At the DFT-r2SCAN level, Ag1 La1 O1 Te1 (space group P4/nmm, No. 129) shows a unit cell volume of 179.2 Å³, a number of atoms in the cell of 8 and a volume per atom of 22.40 Å³.

According to DFT-PBEsol, In4Bi3SbS12 (space group Pm) has a cell volume (20 atoms) of 470.0 Å³.

At the DFT-PBEsol level, CdMg3S4 (space group R-3m) shows a unit cell volume (hexagonal axes) of 432.2 Å³ and a number of atoms in the cell of 24.

According to vdW-DF3-opt2, Mo3 Nb4 Ta2 W3 (space group I4/mmm, No. 139) has a unit cell volume (Z = 2) of 398.1 Å³.

According to DFT-r2SCAN, Zr7N8 (space group Fm-3m) has a cell volume (Z = 4) of 759.0 Å³ and a volume per atom of 12.65 Å³.

According to r2SCAN+rVV10, NbI4 (space group Cmc21) has a conventional cell volume (Z = 8) of 1444 Å³.

At the DFT-r2SCAN level, Ba1 Fe2 K1 N1 O3 (space group P-1, No. 2) shows a cell volume (Z = 2) of 257.9 Å³ and a volume per atom of 16.12 Å³.

At the DFT-r2SCAN level, Ga2SiTe (space group P-4m2) shows a conventional cell volume of 103.0 Å³ and a number of atoms in the cell of 4.

At the DFT-HSE06 level, B1 Co3 Zr1 (space group Pm-3m, No. 221) shows a unit cell volume of 55.49 Å³ and a number of formula units Z of 1.

At the SevenNet-0 (machine-learned potential) level, Au2 Ge7 La4 Ni6 Si1 (space group I-42m, No. 121) shows a cell volume of 723.2 Å³, a number of formula units Z of 2 and a volume per atom of 18.08 Å³.

According to PET-OMAD-S+D3(BJ) (machine-learned potential), N1 Sb1 Se1 (space group P2_1/c, No. 14) (remark: doubtful: the cell isn't fully relaxed) has a unit-cell volume of 333.2 Å³ and a number of atoms in the cell of 12.

At the DFT (LDA) level, Cs2RbPF6 (space group Fm-3m) shows a volume of the conventional unit cell (40 atoms) of 728.2 Å³.

According to DFT-PBE, Pb3Cd3Sb2WO14 (space group P321) has a cell volume V (23 atoms) of 414.9 Å³.

At the r2SCANh level, double perovskite tricalcium tungstate shows a unit cell volume of 255.4 Å³, a number of atoms in the cell of 20 and a volume per atom of 12.77 Å³.

At the DFT-r2SCAN level, rhombohedral cesium lead fluoride shows a volume of the unit cell (hexagonal axes, Z = 6) of 662.4 Å³.

According to SevenNet-0+D3(BJ) (machine-learned potential), Mg1 O3 Zn2 (space group P6_3mc, No. 186) has a volume of the conventional unit cell of 144.9 Å³ and a number of atoms in the cell of 12.

According to DFT-r2SCAN, Pd4 Th1 (space group P4/m, No. 83) has a cell volume of 354.2 Å³ and a number of formula units Z of 4.

At the MACE-MPA-0 (machine-learned potential) level, N3 Nb2 Ta1 (space group Cmmm, No. 65) shows a cell volume of 265.5 Å³, a number of atoms in the cell of 24 and a volume per atom of 11.06 Å³.

At the DFT-HSE06 level, Ag6 In1 Ni3 Sb1 (space group Cm, No. 8) shows a cell volume of 359.8 Å³ and a number of atoms in the cell of 22.

At the r2SCAN+U level, Sr2FeWO6 (space group I4) shows a unit cell volume of 503.6 Å³ and a number of atoms in the cell of 40.

At the DFT-PBE level, In1 K4 Li1 Sn3 (space group Cc, No. 9) shows a unit-cell volume (36 atoms) of 1367 Å³.

At the DFT-HSE06 level, Ba1 Ca1 In2 O2 Sr4 (space group I4/mmm, No. 139) shows a cell volume V of 563.9 Å³, a number of atoms in the cell of 20 and a volume per atom of 28.19 Å³.

According to DFT-r2SCAN, In1 Li1 Ti2 (space group I4/mmm, No. 139) has a unit cell volume of 142.2 Å³ and a number of formula units Z of 2.

According to DFT-HSE06, NaFeO2 (space group Fdd2) has a unit cell volume (64 atoms) of 933.1 Å³.

According to PET-OMat-S (machine-learned potential), Cd1 Hg2 S1 Se2 (space group Cmc2_1, No. 36) has a unit cell volume of 700.9 Å³ and a number of formula units Z of 4.

According to r2SCAN+rVV10, Bi1 Mo1 S3 (space group P6_3mc, No. 186) has a unit cell volume (10 atoms) of 210.9 Å³.

At the DFT-r2SCAN level, In1 La1 Zn1 (space group P6_3/mmc, No. 194) shows a cell volume (6 atoms) of 156.2 Å³.

According to HSE06+D3, Cl1 Hg2 I1 (space group I4mm, No. 107) has a volume of the unit cell (8 atoms) of 247.4 Å³ and a volume per atom of 30.93 Å³.

At the DFT-r2SCAN level, In3GaAs3Sb (space group Amm2) shows a conventional cell volume (16 atoms) of 457.4 Å³.

At the DFT-r2SCAN level, Cu1 Mg1 Sc4 (space group P4/mmm, No. 123) shows a volume of the conventional unit cell of 131.2 Å³ and a number of atoms in the cell of 6.

According to DFT (LDA), α-lithium gallate has a unit cell volume (hexagonal axes, 12 atoms) of 101.4 Å³.

According to vdW-DF-cx, Au1 Ta2 (space group Fmmm, No. 69) has a unit cell volume of 208.1 Å³ and a number of atoms in the cell of 12.